Simulation summary

Within HSE06, buckhornite (AuBiPb₂Te₂S₃) is found to have a theoretical band gap of 0.00 eV.

Within r2SCAN, Au₄CuMg₂ (I4/mmm) is found to have a shear modulus of 28.0 GPa, an elastic modulus of 77.3 GPa, a lateral contraction ratio ν of 0.38, a ρ_calc of 12.1 g cm⁻³, a modulus of hydrostatic compression of 105 GPa and a universal anisotropy of 1.6.